Computed values

crystal & space group & case & method & remark & result \\
\hline
NbMo2 & P-3m1 & - & PET-OMAD-S (machine-learned potential) & - & G$_{H}$ 75.15 GPa; Young's modulus E in the Hill approximation 202.7 GPa; elastic modulus C$_{11}$ 321.0 GPa; elastic modulus C$_{12}$ 166.0 GPa; elastic modulus C$_{13}$ 187.7 GPa; elastic modulus C$_{33}$ 289.3 GPa \\
Al4SbP3 & P-43m & - & PBE & - & speed of sound (longitudinal, polycrystalline) 6.578 km/s; aggregate shear-wave velocity V$_{S}$ 3.748 km/s; Θ$_{D}$ (elastic) 436.4 K \\
ordered Ga$_{0.5}$In$_{0.5}$Sb & C222 & - & SevenNet-l3i5 (machine-learned potential) & - & min. optical phonon freq. at Γ (imag. as negative) 30.03 cm-1 \\
Yb$_{3}$Si$_{5}$ & P-62m & - & r²SCAN & - & ρ 6.93 g/cc; decomposition energy (negative if stable) 8 meV per atom; cohesion energy 4.27 eV/atom; DOS at the Fermi level 0.86 per eV per atom \\
Pb2SeI2 & P-3m1 & - & HSE06 & - & calculated bandgap energy 1.86 eV \\
CsKPtF6 & F-43m & +1% uniaxial strain along [111] & B3LYP & - & calculated lowest direct bandgap 5.113 eV \\
BiNa$_{3}$O$_{4}$ & C2/m & - & r²SCAN & - & ρ 5.57 g/cc; cohesion energy 3.62 eV/atom \\
alpha-Al & - & -1.5% (001) biaxial strain & PBE+D4 & doubtful: the k-mesh, or the interpolation on it, may be too coarse & total energy per atom referenced to zero strain 4.861 meV per atom; average in-plane stress (tensile positive) -2.456 GPa \\
CoNiBaO$_{4}$ & R-3 & - & r²SCAN+U & - & largest local moment 2.91 Bohr magnetons; magnetization 0.00 T; FM stabilisation energy against the most favourable competing order -240 meV per magnetic atom \\
Ag$_{2}$CaSi$_{2}$ & I4/mmm & - & r²SCAN & - & calculated bandgap energy 0.00 eV \\
D022 NbAl3 & I4/mmm & at 5 GPa & r²SCAN & doubtful & bulk resistivity at room temperature 18.3 μΩ-cm \\
K2Cr3SbO8 & P-1 & - & r²SCAN+U & - & largest local moment 2.45 Bohr magnetons; magnetization 0.00 T; FM stabilisation energy against the most favourable competing order -6 meV per magnetic atom \\